{"compound": "potassium lithium manganese oxide KLiMn2O4", "space_group": "P21/m", "method": "r²SCAN+U+rVV10", "E_f [eV per atom]": -2.04}